Simulation summary

| Formula | Space group | Case | Theory | Remark | Result |
|---|---|---|---|---|---|
| rhombohedral perovskite LaAlO3 | - | lanthanum vacancy paired with calcium at the lanthanum position | DFT-HSE06 | Ca_La–v_La(-4) may not be converged | pairing energy (Ca_La (q = -1) + V_La (q = -3) → (Ca_La-V_La) (q = -4), positive means attraction) -0.42 eV |
| cubic Y2O3 | Ia-3, No. 206 | germanium at the yttrium position paired with calcium at the yttrium position | PBE0 | - | pairing energy (Ca_Y (q = 0) + Ge_Y (q = +1) → (Ca_Y-Ge_Y) (q = +1), positive means attraction) 0.79 eV; pairing energy (Ca_Y (q = -1) + Ge_Y (q = +1) → (Ca_Y-Ge_Y) (q = 0), positive means attraction) 0.42 eV; pairing energy (Ca_Y (q = -1) + Ge_Y (q = -1) → (Ca_Y-Ge_Y) (q = -2), positive means attraction) -0.18 eV |
| ZnO | - | indium at the zinc position paired with silver at the zinc position | PBE0 | - | pairing energy (Ag_Zn (q = 0) + In_Zn (q = +1) → (Ag_Zn-In_Zn) (q = +1), positive means attraction) 0.14 eV; pairing energy (Ag_Zn (q = -1) + In_Zn (q = +1) → (Ag_Zn-In_Zn) (q = 0), positive means attraction) 0.51 eV |
| zinc-blende ZnS | F-43m | Ag on Zn's site next to Na on Zn's site | DFT-r2SCAN | - | pairing energy (Ag_Zn (q = +1) + Na_Zn (q = -1) → (Ag_Zn-Na_Zn) (q = 0), positive means attraction) 0.33 eV; pairing energy (Ag_Zn (q = 0) + Na_Zn (q = -1) → (Ag_Zn-Na_Zn) (q = -1), positive means attraction) 0.09 eV; pairing energy (Ag_Zn (q = -1) + Na_Zn (q = -1) → (Ag_Zn-Na_Zn) (q = -2), positive means attraction) -0.48 eV |
| baddeleyite-type HfO2 | - | interstitial hydrogen paired with tungsten at the hafnium position | PBE0 | - | pairing energy (W_Hf (q = +2) + H_i (q = +1) → (W_Hf-H_i) (q = +3), positive means attraction) -0.28 eV; pairing energy (W_Hf (q = +1) + H_i (q = +1) → (W_Hf-H_i) (q = +2), positive means attraction) -0.11 eV; pairing energy (W_Hf (q = 0) + H_i (q = +1) → (W_Hf-H_i) (q = +1), positive means attraction) 0.11 eV; pairing energy (W_Hf (q = +1) + H_i (q = -1) → (W_Hf-H_i) (q = 0), positive means attraction) 1.31 eV; pairing energy (W_Hf (q = 0) + H_i (q = -1) → (W_Hf-H_i) (q = -1), positive means attraction) 0.07 eV |
| 4H-SiC | P6_3mc, No. 186 | phosphorus at the silicon position paired with fluorine at the carbon position | DFT-r2SCAN | - | pairing energy (F_C (q = +2) + P_Si (q = +1) → (F_C-P_Si) (q = +3), positive means attraction) -0.32 eV; pairing energy (F_C (q = +1) + P_Si (q = +1) → (F_C-P_Si) (q = +2), positive means attraction) 0.40 eV; pairing energy (F_C (q = 0) + P_Si (q = +1) → (F_C-P_Si) (q = +1), positive means attraction) 1.25 eV; pairing energy (F_C (q = -1) + P_Si (q = +1) → (F_C-P_Si) (q = 0), positive means attraction) 1.75 eV |
| InGaZnO4 | P2/m, No. 10 | oxygen vacancy paired with hafnium at the indium position, an ordered alloy | DFT-HSE06 | - | pairing energy (Fermi level at the valence band maximum, positive means attraction) -0.44 eV; pairing energy (Fermi level in the middle of the gap, positive means attraction) -0.44 eV; pairing energy (Fermi level at the conduction band minimum, positive means attraction) -0.33 eV; pairing energy (neutral defects, positive means attraction) -0.33 eV |
| alpha-quartz SiO2 | P3_221, No. 154 | oxygen vacancy paired with fluorine at the oxygen position | DFT-r2SCAN | F_O–v_O(+3) may not be converged | pairing energy (F_O (q = +1) + V_O (q = +2) → (F_O-V_O) (q = +3), positive means attraction) -0.85 eV |
| rutile SnO2 | P42/mnm | Ta on Sn's site next to Zn on Sn's site | DFT-r2SCAN | - | pairing energy (Ta_Sn (q = +1) + Zn_Sn (q = 0) → (Ta_Sn-Zn_Sn) (q = +1), positive means attraction) 0.25 eV; pairing energy (Ta_Sn (q = +1) + Zn_Sn (q = -1) → (Ta_Sn-Zn_Sn) (q = 0), positive means attraction) 0.86 eV; pairing energy (Ta_Sn (q = +1) + Zn_Sn (q = -2) → (Ta_Sn-Zn_Sn) (q = -1), positive means attraction) 1.36 eV |
| C | Fd-3m, No. 227 | vacancy paired with a boron substitutional | DFT-HSE06 | - | pairing energy (B_C (q = -1) + V_C (q = +2) → (B_C-V_C) (q = +1), positive means attraction) 3.07 eV; pairing energy (B_C (q = -1) + V_C (q = +1) → (B_C-V_C) (q = 0), positive means attraction) 2.49 eV; pairing energy (B_C (q = -1) + V_C (q = 0) → (B_C-V_C) (q = -1), positive means attraction) 1.40 eV; pairing energy (B_C (q = -1) + V_C (q = -1) → (B_C-V_C) (q = -2), positive means attraction) -0.66 eV |
| hexagonal La2O3 | P-3m1, No. 164 | nitrogen at the oxygen position paired with germanium at the lanthanum position | PBE0 | Ge_La–N_O(+6) may not be converged; the host may rearrange around N_O(+5); N_O(+5) may not be converged | pairing energy (Ge_La (q = +1) + N_O (q = +5) → (Ge_La-N_O) (q = +6), positive means attraction) 0.85 eV |
| monoclinic ZrO2 | P21/c | C on O's site next to interstitial F | DFT-HSE06 | C_O–F_i(+4) can rearrange into a lower defect; C_O–F_i can rearrange into a lower defect; F_i can rearrange into a lower defect | pairing energy (C_O (q = +5) + F_i (q = -1) → (C_O-F_i) (q = +4), positive means attraction) 2.47 eV |
| InP | - | phosphorus vacancy paired with carbon at the phosphorus position | DFT-r2SCAN | - | pairing energy (C_P (q = -1) + V_P (q = +3) → (C_P-V_P) (q = +2), positive means attraction) 0.89 eV; pairing energy (C_P (q = -1) + V_P (q = +1) → (C_P-V_P) (q = 0), positive means attraction) 0.45 eV |
| MgO | - | titanium at the magnesium position paired with nitrogen at the oxygen position | PBE0 | - | pairing energy (N_O (q = 0) + Ti_Mg (q = +2) → (N_O-Ti_Mg) (q = +2), positive means attraction) 0.31 eV; pairing energy (N_O (q = -1) + Ti_Mg (q = +2) → (N_O-Ti_Mg) (q = +1), positive means attraction) 2.38 eV; pairing energy (N_O (q = -1) + Ti_Mg (q = +1) → (N_O-Ti_Mg) (q = 0), positive means attraction) 1.38 eV; pairing energy (N_O (q = -1) + Ti_Mg (q = 0) → (N_O-Ti_Mg) (q = -1), positive means attraction) 0.22 eV |
| AlN | - | nitrogen vacancy paired with magnesium at the aluminum position | DFT-HSE06 | - | pairing energy (Fermi level at the valence band maximum, positive means attraction) 1.45 eV; pairing energy (Fermi level in the middle of the gap, positive means attraction) 1.20 eV; pairing energy (Fermi level at the conduction band minimum, positive means attraction) -0.26 eV; pairing energy (neutral defects, positive means attraction) 4.76 eV |
| diamond-cubic Ge | Fd-3m | In on Ge's site next to Si on Ge's site | DFT-r2SCAN | - | pairing energy (In_Ge (q = -1) + Si_Ge (q = 0) → (In_Ge-Si_Ge) (q = -1), positive means attraction) -0.02 eV |
| GaN | - | interstitial fluorine paired with manganese at the gallium position | DFT-HSE06 | Mn_Ga–F_i can rearrange into a lower defect; F_i can rearrange into a lower defect | pairing energy (Fermi level at the valence band maximum, positive means attraction) 0.07 eV; pairing energy (Fermi level in the middle of the gap, positive means attraction) 1.12 eV; pairing energy (Fermi level at the conduction band minimum, positive means attraction) -0.26 eV; pairing energy (neutral defects, positive means attraction) 1.53 eV |
| HfZrO4 | Pc | Al on Hf's site next to La on Hf's site, an ordered alloy | PBE0 | the host may rearrange around Al_Hf–La_Hf(+2); the host may rearrange around Al_Hf(+1); the host may rearrange around La_Hf(+1) | pairing energy (Al_Hf (q = +1) + La_Hf (q = +1) → (Al_Hf-La_Hf) (q = +2), positive means attraction) 1.36 eV |
| rutile GeO2 | P4_2/mnm, No. 136 | nitrogen at the oxygen position paired with fluorine at the oxygen position | PBE0 | - | pairing energy (F_O (q = +1) + N_O (q = 0) → (F_O-N_O) (q = +1), positive means attraction) 0.17 eV; pairing energy (F_O (q = +1) + N_O (q = -1) → (F_O-N_O) (q = 0), positive means attraction) 0.72 eV |
| GaP | - | gallium vacancy paired with oxygen at the phosphorus position | DFT-HSE06 | v_Ga can rearrange into a lower defect | pairing energy (O_P (q = +1) + V_Ga (q = -1) → (O_P-V_Ga) (q = 0), positive means attraction) 1.88 eV; pairing energy (O_P (q = +1) + V_Ga (q = -2) → (O_P-V_Ga) (q = -1), positive means attraction) 2.11 eV; pairing energy (O_P (q = +1) + V_Ga (q = -3) → (O_P-V_Ga) (q = -2), positive means attraction) 2.41 eV |
| β-Ga2O3 | - | nitrogen at the oxygen position paired with chlorine at the oxygen position | PBE0 | - | pairing energy (Cl_O (q = +1) + N_O (q = +1) → (Cl_O-N_O) (q = +2), positive means attraction) -0.26 eV; pairing energy (Cl_O (q = +1) + N_O (q = 0) → (Cl_O-N_O) (q = +1), positive means attraction) 0.05 eV; pairing energy (Cl_O (q = +1) + N_O (q = -1) → (Cl_O-N_O) (q = 0), positive means attraction) 0.68 eV |
| Cu2O | Pn-3m, No. 224 | zinc at the copper position paired with magnesium at the copper position | DFT-r2SCAN | the host may rearrange around Mg_Cu–Zn_Cu(0) | pairing energy (Mg_Cu (q = 0) + Zn_Cu (q = 0) → (Mg_Cu-Zn_Cu) (q = 0), positive means attraction) 1.09 eV |
| ZnSe | - | chlorine at the selenium position paired with aluminum at the zinc position | DFT-HSE06 | - | pairing energy (Al_Zn (q = +1) + Cl_Se (q = +1) → (Al_Zn-Cl_Se) (q = +2), positive means attraction) -0.51 eV |
| zinc-blende CdTe | F-43m | P on Te's site next to interstitial H | DFT-HSE06 | - | pairing energy (Fermi level in the middle of the gap, positive means attraction) 1.32 eV; pairing energy (Fermi level at the conduction band minimum, positive means attraction) 0.97 eV; pairing energy (neutral defects, positive means attraction) 2.83 eV |